Computed values

NbSe2Cl2 [No. 2], Cl monovacancy (V_Cl), 2i site at (0.42, 0.85, 0.22) | r²SCAN+rVV10 with HSE06 band edges | zero-phonon transition energy for electron capture by the q = +1 defect: 0.98 eV | lattice relaxation energy for electron capture by the +1 charge state: 0.16 eV | avg. phonon energy (e⁻ capture at q = +1): 30 meV | lower limit of the Huang-Rhys parameter for electron capture at q = +1: 5.3 | classical barrier height E_b for radiationless electron capture at defect charge +1: 1.09 eV | luminescence band maximum for radiative capture of an electron by the defect with charge +1: 0.83 eV
monoclinic HfO2 [P21/c], interstitial K | r²SCAN with HSE06 band edges (remark: further charges may be stable) | ZPL energy for hole capture by the 0 charge state: 4.90 eV | d_FC (hole capture, initial charge state 0): 0.61 eV | avg. phonon energy (h⁺ capture at q = 0): 68 meV | lower-bound estimate of the Huang–Rhys parameter S for hole trapping in charge state 0: 8.9 | classical activation barrier to radiationless hole capture at a centre of charge 0: 7.59 eV | photoluminescence peak energy for radiative recombination of a valence-band hole with the defect in charge state 0: 4.29 eV
Ca2Ta2O7 [No. 12], F-on-O substitution (F_O), crystallographic position 8j, x/a = 0.23, y/b = 0.16, z/c = 0.21 | r²SCAN with HSE06 band edges | ZPL energy for hole capture by the 0 charge state: 4.99 eV | d_FC (hole capture, initial charge state 0): 1.15 eV | avg. phonon energy (h⁺ capture at q = 0): 81 meV | lower-bound estimate of the Huang–Rhys parameter S for hole trapping in charge state 0: 14.2 | classical activation barrier to radiationless hole capture at a centre of charge 0: 3.21 eV | photoluminescence peak energy for radiative recombination of a valence-band hole with the defect in charge state 0: 3.84 eV
CaMg3(CO3)4 [No. 155], Al-on-Mg substitution (Al_Mg) | r²SCAN with HSE06 band edges | ZPL energy for hole capture by the 0 charge state: 5.59 eV | d_FC (hole capture, initial charge state 0): 2.47 eV | avg. phonon energy (h⁺ capture at q = 0): 101 meV | lower-bound estimate of the Huang–Rhys parameter S for hole trapping in charge state 0: 24.6 | classical activation barrier to radiationless hole capture at a centre of charge 0: 0.98 eV | photoluminescence peak energy for radiative recombination of a valence-band hole with the defect in charge state 0: 3.11 eV
Si2SeS3 [Cm], N on S's site, site 2a at 0.62 0 0.32 | r²SCAN+rVV10 with HSE06 band edges (remark: further charges may be stable) | zero-phonon transition energy for electron capture by the q = 0 defect: 1.87 eV | lattice relaxation energy for electron capture by the 0 charge state: 0.73 eV | avg. phonon energy (e⁻ capture at q = 0): 53 meV | lower limit of the Huang-Rhys parameter for electron capture at q = 0: 13.9 | classical barrier height E_b for radiationless electron capture at defect charge 0: 0.44 eV | luminescence band maximum for radiative capture of an electron by the defect with charge 0: 1.14 eV
Ag10Si3S11 [No. 2], S-on-Si antisite (S_Si), 2i site at (0.3, 0.51, 0.3) | r²SCAN with HSE06 band edges (remark: further charges may be stable) | zero-phonon transition energy for electron capture by the q = 0 defect: 1.07 eV | lattice relaxation energy for electron capture by the 0 charge state: 0.41 eV | avg. phonon energy (e⁻ capture at q = 0): 25 meV | classical barrier height E_b for radiationless electron capture at defect charge 0: 0.26 eV | luminescence band maximum for radiative capture of an electron by the defect with charge 0: 0.65 eV | emission FWHM at room temperature for electron capture in charge state 0: 0.36 eV
β-BeO, Cu-on-Be substitution (Cu_Be) | r²SCAN with HSE06 band edges (remark: further charges may be stable) | zero-phonon transition energy for electron capture by the q = 0 defect: 5.00 eV | lattice relaxation energy for electron capture by the 0 charge state: 1.15 eV | avg. phonon energy (e⁻ capture at q = 0): 109 meV | lower limit of the Huang-Rhys parameter for electron capture at q = 0: 10.5 | classical barrier height E_b for radiationless electron capture at defect charge 0: 3.22 eV | luminescence band maximum for radiative capture of an electron by the defect with charge 0: 3.85 eV
La2ScAlO6 [No. 14], Zr-on-La substitution (Zr_La) | r²SCAN with HSE06 band edges | ZPL energy for hole capture by the 0 charge state: 4.98 eV | d_FC (hole capture, initial charge state 0): 1.03 eV | avg. phonon energy (h⁺ capture at q = 0): 59 meV | lower-bound estimate of the Huang–Rhys parameter S for hole trapping in charge state 0: 17.4 | classical activation barrier to radiationless hole capture at a centre of charge 0: 3.80 eV | photoluminescence peak energy for radiative recombination of a valence-band hole with the defect in charge state 0: 3.95 eV
Ba3Al3As5 [No. 167], Ba self-interstitial (Ba_i) | r²SCAN+rVV10 with HSE06 band edges (remark: further charges may be stable) | ZPL energy for hole capture by the +1 charge state: 1.10 eV | d_FC (hole capture, initial charge state +1): 0.12 eV | photoluminescence peak energy for radiative recombination of a valence-band hole with the defect in charge state +1: 0.98 eV | luminescence band width at room temperature for capture of a hole by the defect with charge +1: 0.19 eV
CaMg3GeN4 [No. 8], Mg monovacancy (V_Mg), position 2a, x/a = 0.79, y/b = 0, z/c = 0.15 | r²SCAN with HSE06 band edges | zero-phonon transition energy for electron capture by the q = -1 defect: 1.18 eV | lattice relaxation energy for electron capture by the -1 charge state: 0.52 eV | avg. phonon energy (e⁻ capture at q = -1): 57 meV | lower limit of the Huang-Rhys parameter for electron capture at q = -1: 9.0 | classical barrier height E_b for radiationless electron capture at defect charge -1: 0.22 eV | luminescence band maximum for radiative capture of an electron by the defect with charge -1: 0.67 eV
6H-SiC [P63mc], Si vacancy, site 2b at 1/3 2/3 0.17 | HSE06 | zero-phonon transition energy for electron capture by the q = +2 defect: 1.49 eV | lattice relaxation energy for electron capture by the +2 charge state: 0.33 eV | avg. phonon energy (e⁻ capture at q = +2): 95 meV | lower limit of the Huang-Rhys parameter for electron capture at q = +2: 3.5 | classical barrier height E_b for radiationless electron capture at defect charge +2: 0.99 eV | luminescence band maximum for radiative capture of an electron by the defect with charge +2: 1.15 eV
Bi3ScO6 [No. 148], O monovacancy (V_O), at (0.05, 0.2, 0.39), Wyckoff 18f | r²SCAN with HSE06 band edges (remark: further charges may be stable) | ZPL energy for hole capture by the 0 charge state: 1.96 eV | d_FC (hole capture, initial charge state 0): 0.68 eV | avg. phonon energy (h⁺ capture at q = 0): 43 meV | lower-bound estimate of the Huang–Rhys parameter S for hole trapping in charge state 0: 15.9 | classical activation barrier to radiationless hole capture at a centre of charge 0: 0.61 eV | photoluminescence peak energy for radiative recombination of a valence-band hole with the defect in charge state 0: 1.29 eV
InSiTe3 [P-31m], Si vacancy | r²SCAN+rVV10 with HSE06 band edges (remark: further charges may be stable) | ZPL energy for hole capture by the -2 charge state: 0.48 eV | d_FC (hole capture, initial charge state -2): 0.07 eV | photoluminescence peak energy for radiative recombination of a valence-band hole with the defect in charge state -2: 0.42 eV | luminescence band width at room temperature for capture of a hole by the defect with charge -2: 0.14 eV
spinel ZnIn2O4 [No. 227], N-on-O substitution (N_O) | r²SCAN with HSE06 band edges | ZPL energy for hole capture by the -1 charge state: 2.06 eV | d_FC (hole capture, initial charge state -1): 0.61 eV | avg. phonon energy (h⁺ capture at q = -1): 46 meV | lower-bound estimate of the Huang–Rhys parameter S for hole trapping in charge state -1: 13.2 | classical activation barrier to radiationless hole capture at a centre of charge -1: 0.87 eV | photoluminescence peak energy for radiative recombination of a valence-band hole with the defect in charge state -1: 1.45 eV
MgAl2S4 [Pnma], Fe on Mg's site | r²SCAN with HSE06 band edges (remark: further charges may be stable) | zero-phonon transition energy for electron capture by the q = +1 defect: 2.73 eV | lattice relaxation energy for electron capture by the +1 charge state: 0.36 eV | avg. phonon energy (e⁻ capture at q = +1): 45 meV | lower limit of the Huang-Rhys parameter for electron capture at q = +1: 8.0 | classical barrier height E_b for radiationless electron capture at defect charge +1: 3.94 eV | luminescence band maximum for radiative capture of an electron by the defect with charge +1: 2.37 eV
Al4TiO8 [No. 12], Al self-interstitial (Al_i) | r²SCAN with HSE06 band edges (remark: further charges may be stable) | ZPL energy for hole capture by the +2 charge state: 2.62 eV | d_FC (hole capture, initial charge state +2): 0.83 eV | avg. phonon energy (h⁺ capture at q = +2): 90 meV | lower-bound estimate of the Huang–Rhys parameter S for hole trapping in charge state +2: 9.3 | classical activation barrier to radiationless hole capture at a centre of charge +2: 0.96 eV | photoluminescence peak energy for radiative recombination of a valence-band hole with the defect in charge state +2: 1.79 eV
Ca2SiS4 [Pnma], Si vacancy | r²SCAN with HSE06 band edges (remark: further charges may be stable) | ZPL energy for hole capture by the -2 charge state: 2.52 eV | d_FC (hole capture, initial charge state -2): 0.94 eV | avg. phonon energy (h⁺ capture at q = -2): 20 meV | lower-bound estimate of the Huang–Rhys parameter S for hole trapping in charge state -2: 47.0 | classical activation barrier to radiationless hole capture at a centre of charge -2: 0.67 eV | photoluminescence peak energy for radiative recombination of a valence-band hole with the defect in charge state -2: 1.59 eV
cubic Sc2O3, O self-interstitial (O_i) | HSE06 | zero-phonon transition energy for electron capture by the q = +1 defect: 4.81 eV | lattice relaxation energy for electron capture by the +1 charge state: 1.41 eV | avg. phonon energy (e⁻ capture at q = +1): 92 meV | lower limit of the Huang-Rhys parameter for electron capture at q = +1: 15.3 | classical barrier height E_b for radiationless electron capture at defect charge +1: 2.06 eV | luminescence band maximum for radiative capture of an electron by the defect with charge +1: 3.41 eV
Sr2Zr3O8 [No. 12], Nb-on-Zr substitution (Nb_Zr), Wyckoff position 4h (0, 0.26, 0.5) | r²SCAN with HSE06 band edges (remark: further charges may be stable) | ZPL energy for hole capture by the 0 charge state: 4.17 eV | d_FC (hole capture, initial charge state 0): 1.21 eV | avg. phonon energy (h⁺ capture at q = 0): 69 meV | lower-bound estimate of the Huang–Rhys parameter S for hole trapping in charge state 0: 17.6 | photoluminescence peak energy for radiative recombination of a valence-band hole with the defect in charge state 0: 2.96 eV
CdZn3Se4 [No. 215], Se-on-Zn antisite (Se_Zn) | r²SCAN with HSE06 band edges (remark: further charges may be stable) | zero-phonon transition energy for electron capture by the q = +1 defect: 1.54 eV | lattice relaxation energy for electron capture by the +1 charge state: 0.53 eV | avg. phonon energy (e⁻ capture at q = +1): 20 meV | lower limit of the Huang-Rhys parameter for electron capture at q = +1: 27.1 | classical barrier height E_b for radiationless electron capture at defect charge +1: 0.48 eV | luminescence band maximum for radiative capture of an electron by the defect with charge +1: 1.01 eV
Dy2O3 [Ia-3], interstitial Ru | HSE06 (remark: further charges may be stable) | ZPL energy for hole capture by the +1 charge state: 3.61 eV | d_FC (hole capture, initial charge state +1): 1.55 eV | avg. phonon energy (h⁺ capture at q = +1): 51 meV | lower-bound estimate of the Huang–Rhys parameter S for hole trapping in charge state +1: 30.0 | classical activation barrier to radiationless hole capture at a centre of charge +1: 0.69 eV | photoluminescence peak energy for radiative recombination of a valence-band hole with the defect in charge state +1: 2.06 eV
AgIn2SbTe2 [No. 36], C-on-Sb substitution (C_Sb) | r²SCAN+rVV10 with HSE06 band edges | zero-phonon transition energy for electron capture by the q = 0 defect: 0.28 eV | lattice relaxation energy for electron capture by the 0 charge state: 0.07 eV | luminescence band maximum for radiative capture of an electron by the defect with charge 0: 0.21 eV | emission FWHM at room temperature for electron capture in charge state 0: 0.14 eV
lambda-PrBO3, Si-on-B substitution (Si_B) | r²SCAN with HSE06 band edges | ZPL energy for hole capture by the 0 charge state: 3.70 eV | d_FC (hole capture, initial charge state 0): 1.61 eV | avg. phonon energy (h⁺ capture at q = 0): 74 meV | lower-bound estimate of the Huang–Rhys parameter S for hole trapping in charge state 0: 21.8 | classical activation barrier to radiationless hole capture at a centre of charge 0: 0.67 eV | photoluminescence peak energy for radiative recombination of a valence-band hole with the defect in charge state 0: 2.08 eV
Na4MgTeO6 [No. 5], O self-interstitial (O_i) | r²SCAN with HSE06 band edges | zero-phonon transition energy for electron capture by the q = +1 defect: 3.12 eV | lattice relaxation energy for electron capture by the +1 charge state: 1.33 eV | avg. phonon energy (e⁻ capture at q = +1): 83 meV | lower limit of the Huang-Rhys parameter for electron capture at q = +1: 16.0 | classical barrier height E_b for radiationless electron capture at defect charge +1: 0.60 eV | luminescence band maximum for radiative capture of an electron by the defect with charge +1: 1.79 eV
Ge3O4 [No. 135], O monovacancy (V_O), at (x, y, z) = (0.33, 0.83, 0.25), Wyckoff 8g | r²SCAN with HSE06 band edges (remark: further charges may be stable) | zero-phonon transition energy for electron capture by the q = +1 defect: 2.07 eV | lattice relaxation energy for electron capture by the +1 charge state: 0.94 eV | avg. phonon energy (e⁻ capture at q = +1): 35 meV | lower limit of the Huang-Rhys parameter for electron capture at q = +1: 26.5 | classical barrier height E_b for radiationless electron capture at defect charge +1: 0.34 eV | luminescence band maximum for radiative capture of an electron by the defect with charge +1: 1.13 eV
Ag2VO2(AsO4) [No. 2], Mo-on-As substitution (Mo_As) | r²SCAN with HSE06 band edges | ZPL energy for hole capture by the 0 charge state: 2.32 eV | d_FC (hole capture, initial charge state 0): 0.56 eV | avg. phonon energy (h⁺ capture at q = 0): 71 meV | classical activation barrier to radiationless hole capture at a centre of charge 0: 1.36 eV | photoluminescence peak energy for radiative recombination of a valence-band hole with the defect in charge state 0: 1.75 eV | luminescence band width at room temperature for capture of a hole by the defect with charge 0: 0.50 eV
Ba3W2O9 [No. 167], vanadium-on-W substitution | r²SCAN with HSE06 band edges (remark: further charges may be stable) | zero-phonon transition energy for electron capture by the q = 0 defect: 3.77 eV
PdGeSeS2 [C2/m], Pd on Ge's site | r²SCAN+rVV10 with HSE06 band edges | zero-phonon transition energy for electron capture by the q = 0 defect: 1.04 eV | lattice relaxation energy for electron capture by the 0 charge state: 0.20 eV | avg. phonon energy (e⁻ capture at q = 0): 27 meV | lower limit of the Huang-Rhys parameter for electron capture at q = 0: 7.7 | classical barrier height E_b for radiationless electron capture at defect charge 0: 0.85 eV | luminescence band maximum for radiative capture of an electron by the defect with charge 0: 0.83 eV
AgZnGaS3 [No. 8], Cr-on-Zn substitution (Cr_Zn) | r²SCAN with HSE06 band edges | zero-phonon transition energy for electron capture by the q = +1 defect: 1.37 eV | lattice relaxation energy for electron capture by the +1 charge state: 0.27 eV | avg. phonon energy (e⁻ capture at q = +1): 34 meV | lower limit of the Huang-Rhys parameter for electron capture at q = +1: 8.0 | classical barrier height E_b for radiationless electron capture at defect charge +1: 1.11 eV | luminescence band maximum for radiative capture of an electron by the defect with charge +1: 1.10 eV
Y6MoO12 [No. 148], Mo self-interstitial (Mo_i) | HSE06 | zero-phonon transition energy for electron capture by the q = +6 defect: 2.11 eV | avg. phonon energy (e⁻ capture at q = +6): 72 meV
Sr2GaNbO6 [No. 87], Fe-on-Nb substitution (Fe_Nb) | r²SCAN with HSE06 band edges (remark: further charges may be stable) | zero-phonon transition energy for electron capture by the q = -1 defect: 2.77 eV | lattice relaxation energy for electron capture by the -1 charge state: 1.11 eV | avg. phonon energy (e⁻ capture at q = -1): 75 meV | lower limit of the Huang-Rhys parameter for electron capture at q = -1: 14.9 | classical barrier height E_b for radiationless electron capture at defect charge -1: 0.62 eV | luminescence band maximum for radiative capture of an electron by the defect with charge -1: 1.66 eV
stannite Ag2CdGeSe4, Se monovacancy (V_Se) | r²SCAN+rVV10 with HSE06 band edges | ZPL energy for hole capture by the +1 charge state: 0.47 eV | d_FC (hole capture, initial charge state +1): 0.35 eV | avg. phonon energy (h⁺ capture at q = +1): 13 meV | lower-bound estimate of the Huang–Rhys parameter S for hole trapping in charge state +1: 26.1 | classical activation barrier to radiationless hole capture at a centre of charge +1: 0.01 eV